| Formula | Symmetry | Theory | Remark | Net magnetic moment [μB/formula unit] |
|---|---|---|---|---|
| MgNi2O4 | I41/amd | r²SCAN+U | - | 2.00 |
| F4ScTl | P4/mbm | r²SCAN+rVV10 | - | 0.00 |
| Zr3ON3Br | Cmcm | r2SCAN | - | 0.00 |
| RhPd3 | Pm-3m | PBE | - | 0.00 |
| Rb2CuInH4 | Amm2 | r2SCAN | - | 0.00 |
| VCo2Ga | Fm-3m | r2SCAN | - | 2.0 |
| CoMnSe | F-43m | revPBE | another spin order may be lower | 4.00 |
| CuIrNi16O18 | P312 | r²SCAN+U | - | 4.00 |
| Br3KMg | Pm-3m | r²SCAN+rVV10 | - | 0.00 |
| CrMn3NaO8 | P-1 | HSE06 | - | 0.00 |
| Ag2MgTe2 | P-3m1 | r²SCAN+rVV10 | - | 0.00 |
| F4K3Nb8O10 | P4mm | r2SCAN | the magnetic order is undecided | 0.34 |